Computed values

When Ga₃MnLa in I4̄m2 is calculated with r2SCAN, the net magnetic moment is 3.93 μB/formula unit.

We ran r2SCAN on IrSr₂K₃O₆ in C2/m and found that its total spin moment is 0.00 μB per formula unit.

When Bi₃Ag₃Sr₂S₈ in R3̄m is calculated with r2SCAN, the net moment is 0.00 μB/formula unit.

We ran HSE06 on NaGa₃Se₂O₈F₆ in R3̄m and found that its magnetic moment is 0.00 μB/formula unit.